1. rhombohedral S6 Sn7 Te1 (R-3m): r2SCAN meta-GGA ΔE_f -0.36 eV per atom
2. BeV2O6 (C2/c): r2SCAN meta-GGA shortest Be–O bond length 1.62 Å, shortest V–O bond length 1.65 Å
3. CuRh2Se4 (Fd-3m): DFT (PBEsol) D(E) averaged from about 0.4 eV below to about 0.4 eV above E_F 0.444 states/eV per atom
4. tetragonal In2 Pt9 W1 (P4/mmm): r2SCAN meta-GGA cell volume per atom 15.9 Å^3/atom
5. orthorhombic Ge6 N8 Ra1 (Imm2): r2SCAN meta-GGA E_hull 0.0 meV/atom, cohesive energy 4.55 eV per atom, crystal density 6.11 g cm⁻³, ΔE_f with SOC -0.343 eV per atom
6. YCu2 on AlAs(001): r2SCAN with HSE06 band edges (remark: this method failed its lab check) barrier height Φ_Bn 0.60 eV, barrier height Φ_Bp 1.39 eV
7. orthorhombic Mg3 Ni1 Rh2 (Cmmm): PET-OMat-S (machine-learned potential) Hill shear modulus 54.96 GPa, Hill Young's modulus E_H 140.6 GPa, ν_H 0.279, longitudinal sound speed in the polycrystalline material 5.333 km/s, polycrystalline transverse sound velocity 2.954 km/s, Debye temperature from elastic constants 398.8 K
8. hR24-WB3 (R-3m): r2SCAN meta-GGA crystal density 9.82 g cm⁻³, energy relative to competing phases -23 meV/atom, cohesive energy 6.95 eV per atom, density of states at the Fermi level 0.09 per eV per atom
9. Cmcm HfSi2(010) on R-3c Ga2O3(01-12): r2SCAN+rVV10 (remark: this method failed a lab check: work of separation) W_sep 2.51 J m⁻²
10. a-ITZO (Sn:In:Zn = 50:25:25): r2SCAN+rVV10 (remark: a learned potential made the glass) mean Born charge of In 3.29 e, mean Born charge of O -2.09 e, mean Born charge of Sn 4.02 e, mean Born charge of Zn 2.20 e
11. trigonal C1 Dy1 N2 O2 Tb1 (P3m1): r2SCAN shifted to the HSE06 gap ordinary-ray index of refraction at a wavelength of 589 nm 1.87, refractive index for 589 nm light polarised parallel to the c-axis 2.22
12. monoclinic Hg2 O1 Rb4 (C2/m): r2SCAN meta-GGA DOS(E_F) (with SOC) 0.24 per eV per atom
13. monoclinic Al2 Ga1 O12 P3 (C2): r2SCAN meta-GGA static dielectric constant κ 4.8
14. PdBr2 (C2/c), holes: HSE06+SOC (S²σ/τ)_max at room temperature 5.5 ×10¹⁰ W/(m K² s), (S²σ/τ)_max at T = 600 K 14 ×10¹⁰ W/(m K² s), (S²σ/τ)_max at T = 900 K 22 ×10¹⁰ W/(m K² s)
15. cubic Rh1 Sc1 Zn4 (F-43m): SevenNet-0 (machine-learned potential) Hill shear modulus 13.55 GPa, Hill Young's modulus E_H 38.87 GPa, c11 111.1 GPa, c12 92.41 GPa, c44 17.37 GPa, ν_H 0.434
16. monoclinic Ag2 Cl8 Ir1 (C2/m): r2SCAN+rVV10 E_hull 87 meV/atom, cohesive energy 2.76 eV per atom, crystal density 4.00 g cm⁻³, ΔE_f with SOC -0.550 eV per atom
17. HfZrSnS3Se3 (Cm): r2SCAN+D3(BJ) mean distance d_avg of the 6 nearest atoms from the Sn site 2.643 Å
18. tetragonal Al1 Co2 Mn1 (P4/mmm), neutral Al vacancy (V(Al)), cell size N_atoms = 32: DFT (PBEsol) D(E) averaged from about 0.4 eV below to about 0.4 eV above E_F 0.902 states/eV per atom, spin polarization P close to the Fermi level 42.45 %, net spin magnetisation per cell 30.37 Bohr magnetons, maximum local spin moment 2.689 Bohr magnetons
19. amorphous hafnium aluminum lanthanum zirconium oxide (Al/(Hf+Al+La+Zr) = 0.25, La/(Hf+Al+La+Zr) = 0.21, Zr/(Hf+Al+La+Zr) = 0.12): r2SCAN+rVV10 (remark: a learned potential made the glass) electronic dielectric constant 4.02, ε(0) 18.8
20. tetragonal C3 Ge1 Si4 (I-42m), uniaxial strain ε = -0.5% along [110]: vdW-DF3-opt2 cell volume per atom 12.6 Å^3/atom
21. tetragonal Er1 Mg1 Sn1 (I4/mmm): r2SCAN meta-GGA λ_e-ph 0.21, partial λ of the lowest three phonon branches relative to λ_tot 18 %, critical temperature for superconductivity with the 4f electrons treated as nonmagnetic 0.00 K, superconducting critical temperature T_c in anisotropic theory with 4f magnetism ignored 0.00 K, electronic heat capacity coefficient renormalised by electron-phonon coupling 2.9 mJ/(K² mol of formula units), DOS at E_F summed over both spin channels 0.34 per eV per atom
22. a-SiBC (atomic ratio Si:B:C = 20:72:8, 2.234 g/cc): r2SCAN+rVV10 (remark: a learned potential made the glass) isotropic pressure -7.1 GPa
23. monoclinic C4H3N5 (P21/c): r2SCAN+rVV10 ΔE_f 0.20 eV per atom
24. tetragonal In3 Pd12 Sn1 (P4/mmm): r2SCAN meta-GGA D(E) averaged from about 0.4 eV below to about 0.4 eV above E_F 0.676 states/eV per atom
25. tetragonal Nb3 Si2 (P4/mbm): r2SCAN meta-GGA bulk modulus B_0 203 GPa
26. orthorhombic As1 Bi1 Sr1 (Cmcm): r2SCAN+rVV10 reflectivity at 450 nm 43 %, reflectivity at 550 nm 61 %, reflectivity at 633 nm 65 %, reflectivity at 650 nm 66 %
27. InHfS2 (R3m): r2SCAN meta-GGA ΔE_f -1.28 eV per atom
28. (130)-oriented triclinic Mg5 S1 Se3 Te1 surface (P1): r2SCAN meta-GGA surface energy per unit area 0.52 J m⁻²
29. D03 Ta3W, W 4f7/2 core electrons: HSE06 hybrid DFT binding energy E_B (E_F = 0) 30.19 eV
30. tetragonal Au1 Ni2 Pb1 (P4/mmm): OFR2 D(E) averaged from about 0.2 eV below to about 0.2 eV above E_F 0.518 states/eV per atom, mean magnitude of the group velocity on the Fermi surface 4.189 10⁵ m/s
31. CsErSe2 (R-3m): r2SCAN+rVV10 effective mass of electrons in the (001) plane 0.41 m₀, conduction-band effective mass along c 0.54 m₀
32. monoclinic As2 Au1 La2 O1 (C2/m): HSE06+SOC Seebeck coefficient α at room temperature without doping -122 μV/K, Seebeck coefficient α at 600 K without doping -45 μV/K, Seebeck coefficient α at 900 K without doping -13 μV/K